DFT results

| Compound | Symmetry | Case | Theory | Isotopically pure lattice thermal conductivity [W/(m·K)] | Lattice thermal conductivity including grain-boundary scattering (100 nm grains) [W/(m·K)] | Isochoric heat capacity per unit volume [MJ/(m³ K)] |
|---|---|---|---|---|---|---|
| rhombohedral Na4OsH6 | No. 167 | calculated at 300 K | r2SCAN meta-GGA | 3.1 | 2.4 | 1.99 |